First-principles data

r2SCAN+rVV10 gives Gd3BiO4Br4 (space group Amm2) an exfoliation energy per unit area of 19.6 meV Å⁻², an energy per atom required to isolate a layer from the bulk of 49 meV/atom, a work function difference ΔΦ between the two faces of the monolayer of 0.55 eV, a layer thickness between outermost atomic planes of 5.62 Å and a monolayer strain on release from the crystal of -0.5 %.
r2SCAN+rVV10 gives BiGaTe (space group Cm) an exfoliation energy per unit area of 34.6 meV Å⁻², an energy per atom required to isolate a layer from the bulk of 157 meV/atom, a work function difference ΔΦ between the two faces of the monolayer of 1.46 eV and a layer thickness between outermost atomic planes of 5.63 Å.